Calculated properties

Sc2MgGaC (P4/mmm) was studied in r2SCAN, where its volume of the unit cell equals 86.70 Å³ and its number of atoms in the cell equals 5.
Within SCAN, SrAuBi (P6_3/mmc) is found to have a volume of the unit cell of 175.9 Å³, a number of formula units Z of 2 and a volume per atom of 29.31 Å³.
Within PBE, InGaAs2 (P3m1) is found to have a volume of the unit cell of 106.8 Å³ and a number of formula units Z of 1.
Within OFR2, wurtzite CdSe (P63mc) is found to have a volume of the unit cell (4 atoms) of 112.5 Å³.
AlB2N3 (Cmcm) was studied in rev-vdW-DF2, where its volume of the unit cell equals 225.6 Å³, its number of formula units Z equals 4 and its volume per atom equals 9.402 Å³.
Within PET-OMat-S (machine-learned potential), HfTiNb2Ge2 (I4mm) is found to have a volume of the unit cell (12 atoms) of 215.0 Å³ and a volume per atom of 17.92 Å³.
Heusler Au2ZrIn (Fm-3m) was studied in r2SCAN, where its volume of the unit cell equals 310.2 Å³ and its number of formula units Z equals 4.
W3Si2 (P4/mbm) was studied in PBEsol, where its volume of the unit cell (10 atoms) equals 141.9 Å³.
Within r2SCAN, Cs2ThPbSeS3 (Pm) is found to have a volume of the unit cell (8 atoms) of 266.1 Å³.
Within r2SCAN, Ta2V3MoC6 (P3m1) is found to have a volume of the unit cell (Z = 1) of 119.3 Å³.
Hg3Ga3S3Te2Se (P31m) was studied in rVV10, where its volume of the unit cell equals 315.0 Å³, its number of atoms in the cell equals 12 and its volume per atom equals 26.25 Å³.
Magnéli phase V5O9 (P-1) was studied in HSE06, where its volume of the unit cell equals 283.4 Å³ and its number of atoms in the cell equals 28.